{"formula": "CsSn₂GeSb₃", "sg": "No. 62", "case": "temperature: 900, bands: hse06, carriers: electrons, doping: 19", "xc": "AMSET without the carriers' screening of phonons (r2SCAN's bands fitted to HSE06's, with spin-orbit coupling)", "ratio of POP to total scattering rate for electrons in the pristine crystal at T = 900 K [%]": 78, "electron POP scattering rate at 900 K (undoped crystal) [per ps]": 119.2, "n-type Seebeck coefficient S (10¹⁹ cm⁻³, 900 K, AMSET) [μV K⁻¹]": -452}